DFT (r2SCAN) run on Ca2Ag4F9 (C2/c, monoclinic) finished: ΔHf = -2.4 eV/atom
r²SCAN+U and HSE06 run on FeSbO4 (Cmmm, orthorhombic) finished: highest polar longitudinal optical phonon frequency = 794 cm-1
DFT (r2SCAN) run on Ni15PdGe4 (P4/mmm) finished: bulk resistivity times mean free path along the axis where the product is largest = 54.9 ×10⁻¹⁶ Ω m², transport spin polarization = 28 %
DFT (r2SCAN) run on Bi3NbO7 (P-1, triclinic) finished: me* at 14° from [111] = 1.1 m_0, me* at 10° from [1−11] = 1.5 m_0, me* at 5° from [10−1] = 2.2 m_0
HISS+SOC run on MgCu2SiTe3Se (Cm, monoclinic) finished: lowest zone-center optical phonon frequency (negative if imaginary) = 55.65 cm-1
r²SCAN with HSE06 band edges run on Y2OS2 (P2_1/c, monoclinic), neodymium on the yttrium site, Wyckoff position 4e (0.36, 0.55, 0.25), at the chemical potential limit most favorable to the defect finished: defect formation energy at the valence band maximum (q = +1) = 0.20 eV, defect formation energy at the valence band maximum (q = 0) = 0.29 eV
r²SCAN+U shifted to the HSE06 gap run on Sr3CoO5 (I4/mcm, tetragonal) finished: computed excess of the optical onset over the energy gap = 0.03 eV, threshold energy for direct absorption of 10 per micrometer = 2.15 eV, direct absorption coefficient at 589 nm = 2.4 per μm, ideal solar cell efficiency for a 0.5 μm thick absorber with direct absorption only = 20.7 %
DFT (r2SCAN) run on ordered Hf0.2Zr0.8 (Imma, orthorhombic) finished: elastic stiffness C44 = 22.7 GPa, elastic stiffness C55 = 49.8 GPa, elastic stiffness C66 = 56.2 GPa
DFT (r2SCAN) run on TiOCl (Pmmn, orthorhombic) finished: atomisation energy per atom = 5.57 eV/atom
DFT (r2SCAN) run on Sm(SeO3)Cl (Pnma), at 300 K finished: cubic-to-harmonic force ratio in percent at classical thermal displacements = 16, percentage contribution of four-phonon processes to the scattering of heat-carrying phonons = 26, wave-like tunneling share of κL in percent = 16
DFT (r2SCAN) run on α-LiUO2(AsO4) finished: m*_DOS (electrons) = 22 m_0, effective DOS Nc (T = 300 K) = 2.6e+21 cm⁻³, energy separation to the next conduction band = 0.05 eV, effective mass (holes) = 22 m_0, mdh* = 11 m_0, effective density of states for holes at T = 300 K = 9.6e+20 cm⁻³
DFT (r2SCAN) run on Mg on AlGaN2(10-10) finished: specific interface energy γi = 0.09 J/m²
r²SCAN+rVV10 with HSE06 band edges run on Amm2 BaTiO3(100)/P4/nmm LaCuOSe(102) stack finished: valence band discontinuity ΔEv (positive if higher in the film) = -2.49 eV, conduction band discontinuity ΔEc (positive if higher in the film) = -1.59 eV
WC run on CdSnO3 (Pnma), (001) surface, 11.0 Å film (remark: doubtful: it includes the strain energy of another functional's geometry) finished: specific surface energy = 1.3 J/m²
DFT (r2SCAN) run on La6Ru2Ga (C2/m) finished: minimum lanthanum–ruthenium bond distance d_min = 2.45 angstrom, minimum lanthanum–gallium bond distance d_min = 3.15 angstrom
r²SCAN + spin-orbit coupling run on Ba3Ga2Sb4 (C2/m) (remark: The undoped crystal's own electrons and holes change the coefficient by 10 μV/K or more up to 10²⁰ per cm³ at 300 K, up to 10²¹ at 600 K and up to 10²¹ at 900 K, and the second set's often at heavier doping and lower temperature too. Those values, of which some even have their sign reversed, hang on the overlap, and on giving electrons and holes the same relaxation time. r2SCAN can close a real gap. HSE06 gives these bands no gap) finished: Seebeck coefficient α without doping (third most conductive axis, T = 300 K) = -4 μV K⁻¹, Seebeck coefficient α without doping (third most conductive axis, T = 900 K) = 23 μV K⁻¹
hybrid DFT (HSE06) run on BaPrAlTiO6 (P2_1/m, monoclinic) (remark: 4f levels left out) finished: computed Eg = 4.3 eV
r²SCAN+rVV10 run on TlGaTe2 (I4/mcm, tetragonal) finished: n(Te 5s) per atom summed over filled states = 1.7, Te 5s-band center vs. VBM (occupied states) = -10.73 eV, n(Te 5p) per atom summed over filled states = 4.3, Te 5p-band center vs. VBM (occupied states) = -2.24 eV
r²SCAN+DMFT at 600 K with a fixed double counting run on Y2Fe3RhGe4 (P-4m2, tetragonal), double counting: fixed, bands: r2scan, kelvin: 600 finished: DMFT magnetic-ion character of the band-edge states (lesser of the two edge values, 0 if there is no gap or a broad band defines it) = 0.00 %
DFT (PBEsol) run on YFeCuGe2 (P2_1/m, monoclinic), (011) surface finished: vacuum work function = 3.5 eV
DFT (r2SCAN) run on MoCrAl2B2 (Amm2, orthorhombic) finished: bulk modulus B0 = 214 GPa
DFT (r2SCAN) run on ordered Ta0.25Nb0.75C (Cmmm, orthorhombic) finished: elastic stiffness C11 = 597 GPa, elastic stiffness C12 = 132 GPa, elastic stiffness C13 = 226 GPa, elastic stiffness C22 = 697 GPa, elastic stiffness C23 = 132 GPa, elastic stiffness C33 = 599 GPa
r²SCAN+U run on Cr2VO6 (P4_2/mnm, tetragonal) finished: modulus of rigidity = 115 GPa, tensile modulus = 296 GPa, Poisson's coefficient ν = 0.29, density = 4.81 g/cc, bulk modulus under hydrostatic loading = 233 GPa, elastic anisotropy index Aᵁ = 2.0
r²SCAN+rVV10 run on Rb3Ce3ThSe8 (R-3m, rhombohedral) finished: m*_DOS (electrons) = 12 m_0, effective DOS Nc (T = 300 K) = 1.1e+21 cm⁻³, gap to the next-higher conduction band in the same spin channel = 0.00 eV, absolute energy difference between the majority- and minority-spin conduction band edges = 0.04 eV, mdh* = 20 m_0, effective density of states for holes at T = 300 K = 2.3e+21 cm⁻³